Crystal & Space group & Theory & Result \\
\hline
VS2 & R-3m & DFT (LDA) & unit cell volume (hexagonal axes) 144.4 Å³; number of formula units Z 3; volume per atom 16.05 Å³ \\
SnZrScC & P$\bar{3}$m1, trigonal & DFT-PBEsol & unit cell volume 141.5 Å³; number of atoms in the cell 8 \\